* tetragonal Cu<sub>4</sub>Nb [I4/m]: PET-OMat-S (machine-learned potential) unit-cell volume 132.1 Å³, number of formula units Z 2
* Cl6LiRb2Sc [Fm-3m, no. 225]: r2SCAN+rVV10 unit-cell volume (40 atoms) 1001 Å³, volume per atom 25.03 Å³
* CrAgGe2 [Amm2]: r²SCAN unit-cell volume (Z = 40) 3048 Å³
* Sn(SeO3)2 [P21/c]: r2SCAN+rVV10 unit-cell volume (Z = 2) 262.6 Å³
* ThRhGa [P-62m]: r²SCAN unit-cell volume 182.9 Å³, number of atoms in the cell 9, volume per atom 20.32 Å³
* hexagonal HfZn<sub>3</sub> [P6<sub>3</sub>/mmc]: r²SCAN unit-cell volume (8 atoms) 125.1 Å³
* Mo [Im-3m]: PBE unit-cell volume (2 atoms) 31.60 Å³
* ZnHfO3 [R3c]: PBE unit-cell volume (hexagonal axes, Z = 6) 353.6 Å³
* orthorhombic BaCu<sub>2</sub>Ga<sub>5</sub> [Immm]: PBEsol unit-cell volume 292.3 Å³, number of atoms in the cell 16, volume per atom 18.27 Å³
* rhombohedral IGZO [R3m]: PET-MAD-S 1.6 (machine-learned potential) unit-cell volume (hexagonal axes) 244.3 Å³, number of formula units Z 3
* monoclinic InLiMg<sub>2</sub>Se<sub>4</sub> [Cm]: MACE-MPA-0 (machine-learned potential) unit-cell volume (Z = 2) 435.3 Å³
* orthorhombic AlB<sub>2</sub>N<sub>3</sub> [Fmm2]: r2SCAN+rVV10 unit-cell volume 240.8 Å³, number of atoms in the cell 24
* Hg3Cu [I4/mmm]: r²SCAN unit-cell volume 160.6 Å³, number of formula units Z 2, volume per atom 20.07 Å³
* Cs2Na [P42/mnm]: r²SCAN unit-cell volume 623.5 Å³, number of atoms in the cell 6, volume per atom 103.9 Å³
* AgAuCdGeTe4 [I-4, No. 82]: PET-MAD-S 1.6 (machine-learned potential) unit-cell volume 512.1 Å³, number of atoms in the cell 16
* orthorhombic FeNi<sub>6</sub>Pt [Pmm2]: EAM (force field) unit-cell volume (8 atoms) 88.95 Å³